Computed values

According to PBEsol, hexagonal dilithium peroxide in No. 194 has a unit cell volume of 63.93 Å³ and a number of atoms in the cell of 8.